DFT results

* CoLaNi₄ (P6/mmm, #191): r²SCAN conventional cell volume (12 atoms) 168.5 Å³, volume per atom 14.04 Å³
* NbW₆ (Fmmm, #69): PET-MAD-S 1.6 (machine-learned potential) unit cell volume (Z = 4) 454.3 Å³, volume per atom 16.22 Å³
* InB7N8 (Amm2): DFT-LDA volume of the unit cell 312.8 Å³, number of atoms in the cell 32
* Cu₅InSe₄ (P1, #1): r2SCAN+rVV10 cell volume V 1564 Å³, number of formula units Z 8, volume per atom 19.55 Å³
* SnGe4SeTe4 (I4/mmm): GGA-PBEsol unit-cell volume (20 atoms) 517.3 Å³
* Y3AuAl3Si2 (P-62m): r2SCAN+SOC unit-cell volume (Z = 1) 177.5 Å³, volume per atom 19.72 Å³
* CdKSb (P4/nmm, #129): WC cell volume V 187.0 Å³, number of formula units Z 2
* O₃PbZr (R-3, #148): r²SCAN cell volume V (hexagonal axes) 517.4 Å³, number of formula units Z 6, volume per atom 17.25 Å³
* Cd4Ca4As3PCl4 (P-6m2): PET-OMat-S+D3(BJ) (machine-learned potential) conventional cell volume (Z = 1) 444.8 Å³
* KPdSe (P2₁/c, #14): r²SCAN unit-cell volume 329.3 Å³, number of formula units Z 4
* rock salt GaTe: PET-OMAD-S (machine-learned potential) cell volume 194.7 Å³, number of formula units Z 4
* S₅TaY₂ (Pnnm, #58): r2SCAN+rVV10 unit-cell volume (Z = 4) 636.2 Å³, volume per atom 19.88 Å³
* H₂MoO₆Zr (R-3, #148): GGA-PBE volume of the conventional unit cell (hexagonal axes) 278.5 Å³, number of formula units Z 3
* TlCuSe (P4/nmm): rev-vdW-DF2 unit cell volume 136.6 Å³, number of atoms in the cell 6
* GeMn₁₂Si₃ (Pm-3m, #221): MACE-MPA-0 (machine-learned potential) unit cell volume 178.2 Å³, number of formula units Z 1
* RbCuTe (P63/mmc): r²SCAN unit cell volume 185.8 Å³, number of formula units Z 2